First-principles data

With DFT-r2SCAN, we obtain for CeNi5In (P6_3/mmc, hexagonal) an In 5s PDOS per atom integrated over occupied states of 1.2, an occupied In 5s band center relative to the Fermi level of -6.38 eV, an In 5p PDOS per atom integrated over occupied states of 2.3 and an occupied In 5p band center relative to the Fermi level of -3.24 eV.
Calculations on LaCoRuGa2 (I-4m2) with DFT-r2SCAN yield a La 5d PDOS per atom integrated over occupied states of 2.0, an occupied La 5d band center relative to the Fermi level of -2.54 eV, a La 4f PDOS per atom integrated over occupied states of 0.2, an occupied La 4f band center relative to the Fermi level of -1.50 eV, a Co 3d PDOS per atom integrated over occupied states of 7.9 and an occupied Co 3d band center relative to the Fermi level of -1.32 eV.
Calculations on C6H8FeN10O2S2 (C2/c, monoclinic) with r²SCAN+rVV10 yield a Fe 3d PDOS per atom integrated over occupied states of 6.0, an occupied Fe 3d band center relative to the Fermi level of -4.21 eV, a C 2p PDOS per atom integrated over occupied states of 2.1, an occupied C 2p band center relative to the Fermi level of -6.45 eV, an O 2p PDOS per atom integrated over occupied states of 5.1 and an occupied O 2p band center relative to the Fermi level of -6.51 eV.
Calculations on Ce5Sn3 (P6_3/mcm, hexagonal) with DFT-r2SCAN yield a Ce 5d PDOS per atom integrated over occupied states of 2.1, an occupied Ce 5d band center relative to the Fermi level of -1.49 eV, a Ce 4f PDOS per atom integrated over occupied states of 1.1, an occupied Ce 4f band center relative to the Fermi level of -0.43 eV, a Sn 5s PDOS per atom integrated over occupied states of 1.3 and an occupied Sn 5s band center relative to the Fermi level of -6.91 eV.
With DFT-r2SCAN, we obtain for Ni6GaAl3 (P21/m) an Al 3p PDOS per atom integrated over occupied states of 2.4 and an occupied Al 3p band center relative to the Fermi level of -4.51 eV.
With r²SCAN+U, we obtain for orthorhombic terbium cobaltite a Tb 5d PDOS per atom integrated over occupied states of 1.2, a centre of gravity of the occupied Tb 5d states with respect to the top of the valence band of -3.11 eV, a Co 3d PDOS per atom integrated over occupied states of 7.1, a centre of gravity of the occupied Co 3d states with respect to the top of the valence band of -2.19 eV, an O 2p PDOS per atom integrated over occupied states of 4.9 and a centre of gravity of the occupied O 2p states with respect to the top of the valence band of -2.60 eV.
Calculations on MgScSe2 (R-3m, rhombohedral) with DFT-r2SCAN yield a Sc 3d PDOS per atom integrated over occupied states of 1.9, an occupied Sc 3d band center relative to the Fermi level of -3.08 eV, a Se 4p PDOS per atom integrated over occupied states of 5.1 and an occupied Se 4p band center relative to the Fermi level of -5.12 eV.
With r²SCAN+rVV10, we obtain for C8H14N4S (P-1, triclinic) a S 3p PDOS per atom integrated over occupied states of 4.4 and a centre of gravity of the occupied S 3p states with respect to the top of the valence band of -1.48 eV.